Computed values

Within r2SCAN meta-GGA, CaFeRuGe2 (space group I-4m2) is found to have an average Ca Bader charge of 1.40 e, an average Fe Bader charge of 0.29 e, an average Ru Bader charge of -0.58 e and an average Ge Bader charge of -0.55 e.

Within r2SCAN meta-GGA, Mg3PdGa3 (space group C2/m) is found to have an average Mg Bader charge of 1.55 e, an average Pd Bader charge of -1.68 e and an average Ga Bader charge of -0.99 e.

Within r2SCAN meta-GGA, PtCu (space group P-6m2) is found to have an average Pt Bader charge of -0.33 e and an average Cu Bader charge of 0.33 e.

Within r2SCAN meta-GGA, SrIrF5 (space group C2/c) is found to have an average Sr Bader charge of 1.75 e, an average Ir Bader charge of 1.78 e and an average F Bader charge of -0.71 e.

Within r2SCAN meta-GGA, Nb3SnH2 (space group Ama2) is found to have an average Nb Bader charge of 0.71 e, an average Sn Bader charge of -0.80 e and an average H Bader charge of -0.67 e.

Within r2SCAN meta-GGA, Sr4RhTi3O12 (space group C2/m) is found to have an average Sr Bader charge of 1.63 e, an average Rh Bader charge of 1.67 e, an average Ti Bader charge of 2.32 e and an average O Bader charge of -1.26 e.

Within r2SCAN meta-GGA, NbFe4Au (space group F-43m) is found to have an average Nb Bader charge of 1.13 e, an average Fe Bader charge of -0.05 e and an average Au Bader charge of -0.94 e.

Within r2SCAN meta-GGA, ZnInSn (space group P-1) is found to have an average Zn Bader charge of -0.14 e, an average In Bader charge of 0.10 e and an average Sn Bader charge of 0.03 e.

BaTa(BF4)F6 (space group P2/c) was studied in r2SCAN meta-GGA, where its average Ba Bader charge equals 1.81 e, its average Ta Bader charge equals 3.30 e, its average B Bader charge equals 2.52 e and its average F Bader charge equals -0.76 e.

MgNiSi2 (space group P21/m) was studied in r2SCAN meta-GGA, where its average Mg Bader charge equals 1.63 e, its average Ni Bader charge equals -1.09 e and its average Si Bader charge equals -0.27 e.

Within r2SCAN+rVV10, Ta2CSb2 (space group R-3m) is found to have an average Ta Bader charge of 1.40 e, an average C Bader charge of -2.04 e and an average Sb Bader charge of -0.38 e.

Within r2SCAN+U, Fe2P2O7 (space group P21/c) is found to have an average Fe Bader charge of 1.56 e, an average P Bader charge of 3.89 e and an average O Bader charge of -1.56 e.

Sc5PS5 (space group C2/m) was studied in r2SCAN meta-GGA, where its average Sc Bader charge equals 1.75 e, its average P Bader charge equals -1.86 e and its average S Bader charge equals -1.38 e.

Ca2Mg3In2 (space group C2/m) was studied in r2SCAN meta-GGA, where its average Ca Bader charge equals 1.33 e, its average Mg Bader charge equals 0.85 e and its average In Bader charge equals -2.61 e.

Ba3SrSi2O8 (space group P-3m1) was studied in r2SCAN meta-GGA, where its average Ba Bader charge equals 1.60 e, its average Sr Bader charge equals 1.60 e, its average Si Bader charge equals 3.29 e and its average O Bader charge equals -1.62 e.

BaIn2Sn3 (space group P6/mmm) was studied in r2SCAN meta-GGA, where its average Ba Bader charge equals 1.31 e, its average In Bader charge equals -0.14 e and its average Sn Bader charge equals -0.34 e.

Sr2CaZn3 (space group P4/mmm) was studied in r2SCAN meta-GGA, where its average Sr Bader charge equals 1.23 e, its average Ca Bader charge equals 1.29 e and its average Zn Bader charge equals -1.25 e.

AlCrO2Cl2 (space group Pmm2) was studied in r2SCAN+U+rVV10, where its average Al Bader charge equals 2.56 e, its average Cr Bader charge equals 1.79 e, its average O Bader charge equals -1.47 e and its average Cl Bader charge equals -0.70 e.

Within r2SCAN+rVV10, Sr4SbP2 (space group I-42d) is found to have an average Sr Bader charge of 1.38 e, an average Sb Bader charge of -1.75 e and an average P Bader charge of -1.89 e.

Zr5Bi2 (space group C2/c) was studied in r2SCAN meta-GGA, where its average Zr Bader charge equals 0.53 e and its average Bi Bader charge equals -1.32 e.

Within r2SCAN meta-GGA, Sc2TiB6 (space group P6/mmm) is found to have an average Sc Bader charge of 1.59 e, an average Ti Bader charge of 1.53 e and an average B Bader charge of -0.78 e.

ScZrZn4 (space group Immm) was studied in r2SCAN meta-GGA, where its average Sc Bader charge equals 1.53 e, its average Zr Bader charge equals 1.32 e and its average Zn Bader charge equals -0.71 e.

Within r2SCAN meta-GGA, La3AuGe2 (space group Pnma) is found to have an average La Bader charge of 1.34 e, an average Au Bader charge of -1.23 e and an average Ge Bader charge of -1.39 e.

Within r2SCAN meta-GGA, Ca3Ag3Al (space group C2/m) is found to have an average Ca Bader charge of 1.36 e, an average Ag Bader charge of -1.54 e and an average Al Bader charge of 0.54 e.